Calculations on TlSeS (C2, No. 5) with r2SCAN+rVV10 yield a unit cell volume (Z = 4) of 321.4 Å³.

With r²SCAN, we obtain for MnFePt₂ (P4/mmm, No. 123) a unit cell volume (4 atoms) of 57.12 Å³.

Calculations on Cu3Au-type PtCu₃ with PBEsol yield a unit cell volume (Z = 1) of 49.43 Å³ and a volume per atom of 12.36 Å³.

Calculations on cubic GeTe (Fm-3m) with r2SCAN+D3 yield a unit cell volume (Z = 4) of 209.4 Å³.

With PET-OMat-S (machine-learned potential), we obtain for Hf3CN2 (Fmmm) a unit cell volume (24 atoms) of 287.2 Å³.

With PBEsol, we obtain for CsCo₃O₆ (C2/m, No. 12) a unit cell volume (Z = 2) of 280.3 Å³.

Calculations on LaGaWO₆ (P2₁/m, No. 11) with r²SCAN yield a unit cell volume (Z = 2) of 229.5 Å³.

Calculations on FeZn₁₃ (C2/m, No. 12) with PET-OMat-S (machine-learned potential) yield a unit cell volume of 411.7 Å³, a number of formula units Z of 2 and a volume per atom of 14.71 Å³.

Calculations on Ag₃InGa₂Te₆ (C2, No. 5) with PBEsol yield a unit cell volume (Z = 2) of 741.8 Å³.

With r2SCAN+rVV10, we obtain for KNbMoO₆ (P4bm, No. 100) a unit cell volume (Z = 4) of 490.0 Å³.

Calculations on NaCoS₂ (Fd-3m, No. 227) with r²SCAN yield a unit cell volume (64 atoms) of 999.7 Å³.

Calculations on Ga₁₁O₁₅N (P1, No. 1) with HSE06 yield a unit cell volume of 279.4 Å³ and a number of formula units Z of 1.